Calculated properties

CdZn3S4 (P-43m, No. 215), point defect Li_Cd, growth conditions most conducive to defect formation; r2SCAN with HSE06 band edges (remark: further charges may be stable); formation energy for EF in the middle of the band gap -0.06 eV
InAlP2 (P-4m2, No. 115), point defect O_P, growth conditions most conducive to defect formation; r2SCAN with HSE06 band edges (remark: further charges may be stable); formation energy for EF in the middle of the band gap 2.66 eV
Li8N2Te (I41md, No. 109), point defect Te_N, growth conditions most conducive to defect formation; r2SCAN with HSE06 band edges (remark: further charges may be stable); formation energy for EF in the middle of the band gap 2.26 eV
NaBS2O8 (P2/c, No. 13), point defect Cl_O, 4g (0.16, 0.15, 0.99), in the defect's most favourable growth limit; r2SCAN with HSE06 band edges (remark: further charges may be stable); formation energy for EF in the middle of the band gap 2.64 eV
Pb2SmAl3O8 (Pn-3m, No. 224), point defect Si_Al, growth conditions most conducive to defect formation; r2SCAN with HSE06 band edges (remark: further charges may be stable; The perfect crystal gains by a distortion that a defect or a carrier set off in another calculation, so it is probably unstable at 0 K, and these numbers are for the undistorted form); formation energy for EF in the middle of the band gap -0.72 eV
ZnP4 (P41212, No. 92), point defect V_Zn, growth conditions most conducive to defect formation; r2SCAN with HSE06 band edges (remark: further charges may be stable); formation energy for EF in the middle of the band gap 0.54 eV
RbH2PO3 (P21/c, No. 14), point defect H_i, chemical potential limit: equilibrium with host decomposition phases; r2SCAN with HSE06 band edges; formation energy for EF in the middle of the band gap 1.31 eV
Ca3Al2P4 (C2/c), Al vacancy, in the growth that favours it most; r2SCAN with HSE06 band edges (remark: further charges may be stable); formation energy for EF in the middle of the band gap 2.01 eV
BaLaAuSeS2 (Cmcm, No. 63), point defect Zr_La, growth conditions most conducive to defect formation; r2SCAN+rVV10 with HSE06 band edges (remark: further charges may be stable); formation energy for EF in the middle of the band gap 1.33 eV
Ba2TiSi2O8 (P4bm, No. 100), point defect P_Si, growth conditions most conducive to defect formation; r2SCAN with HSE06 band edges (remark: further charges may be stable); formation energy for EF in the middle of the band gap -0.48 eV
hexagonal diamond Si, point defect Li_i, growth conditions most conducive to defect formation; r2SCAN with HSE06 band edges; formation energy for EF in the middle of the band gap 0.44 eV
Ag2MgGeS4 (I-4), Ni on Mg's site, in the growth that favours it most; r2SCAN with HSE06 band edges (remark: further charges may be stable); formation energy for EF in the middle of the band gap 0.18 eV
AgMg2GaTe4 (I-42m, No. 121), point defect H_i, growth conditions most conducive to defect formation; r2SCAN+rVV10 with HSE06 band edges; formation energy for EF in the middle of the band gap 1.86 eV
scheelite-type BaMoO4 (I41/a), O vacancy, in the growth that favours it most; r2SCAN with HSE06 band edges (remark: further charges may be stable); formation energy for EF in the middle of the band gap 0.34 eV
AgCuAl2Se4 (I-42m, No. 121), point defect Si_Al, growth conditions most conducive to defect formation; r2SCAN with HSE06 band edges; formation energy for EF in the middle of the band gap 0.86 eV
luzonite-type InGa3N4, point defect H_i, growth conditions most conducive to defect formation; r2SCAN with HSE06 band edges; formation energy for EF in the middle of the band gap 0.77 eV
YMoB4 (Pbam), Al on B's site, site 4h at 0.21 0.81 0.5, in the growth that favours it most; r2SCAN with HSE06 band edges; formation energy for EF in the middle of the band gap 2.28 eV
BiSiTe3 (P-31m, No. 162), point defect I_Te, growth conditions most conducive to defect formation; r2SCAN+rVV10 with HSE06 band edges; formation energy for EF in the middle of the band gap 1.15 eV
W7MoSe16 (P-6m2, No. 187), point defect Re_Mo, growth conditions most conducive to defect formation; r2SCAN+rVV10 with HSE06 band edges; formation energy for EF in the middle of the band gap 0.77 eV
Ti2FePtSb2 (I-42d, No. 122), point defect Sn_Sb, growth conditions most conducive to defect formation; r2SCAN with HSE06 band edges; formation energy for EF in the middle of the band gap 0.11 eV
PtO2N2 (R-3m), O vacancy, in equilibrium with the phases into which the crystal would decompose; r2SCAN+rVV10 with HSE06 band edges; formation energy for EF in the middle of the band gap 1.46 eV
C6H4Ag2N8 (Pna21, No. 33), point defect V_Ag, 4a site (0.15, 0.79, 0.39), in equilibrium with the host's decomposition products; r2SCAN+rVV10 with HSE06 band edges (remark: further charges may be stable); formation energy for EF in the middle of the band gap 0.41 eV
AgInTe2 (I-42d), F on Te's site, in the growth that favours it most; r2SCAN+rVV10 with HSE06 band edges; formation energy for EF in the middle of the band gap 1.53 eV
Li3Zn2SbO6 (C2/m), N on O's site, site 8j at 0.23 0.34 0.74, in the growth that favours it most; r2SCAN with HSE06 band edges; formation energy for EF in the middle of the band gap 2.88 eV
BiInSe3 (R3m), In vacancy, in the growth that favours it most; r2SCAN+rVV10 with HSE06 band edges (remark: further charges may be stable); formation energy for EF in the middle of the band gap 1.44 eV
CaZr2TeO8 (Cmmm, No. 65), point defect V_Zr, growth conditions most conducive to defect formation; r2SCAN with HSE06 band edges; formation energy for EF in the middle of the band gap 5.32 eV
GeP2 (Pbam, No. 55), point defect O_P, 4h position, fractional coordinates 0.05, 0.9, 0.5, optimal growth conditions for forming this defect; r2SCAN+rVV10 with HSE06 band edges (remark: further charges may be stable); formation energy for EF in the middle of the band gap 1.95 eV
Zn2Sn2AsP3 (C2, No. 5), point defect Li_Zn, growth conditions most conducive to defect formation; r2SCAN with HSE06 band edges; formation energy for EF in the middle of the band gap 0.44 eV
CdGa4Sb4Se (R3m), Tb on Cd's site, in the growth that favours it most; r2SCAN+rVV10 with HSE06 band edges; formation energy for EF in the middle of the band gap 1.84 eV
Rb2NaAl6F21 (C2, No. 5), point defect Mg_Na, growth conditions most conducive to defect formation; r2SCAN with HSE06 band edges (remark: further charges may be stable; By its imaginary polar vibration the perfect crystal would distort at 0 K, and these numbers are for the undistorted form); formation energy for EF in the middle of the band gap -2.00 eV
YPSe3S (P-1), Ho on Y's site, in the growth that favours it most; r2SCAN+rVV10 with HSE06 band edges; formation energy for EF in the middle of the band gap 0.04 eV
Rb2Ag4S3 (C2/m, No. 12), point defect Rb_i, growth conditions most conducive to defect formation; r2SCAN with HSE06 band edges; formation energy for EF in the middle of the band gap 1.99 eV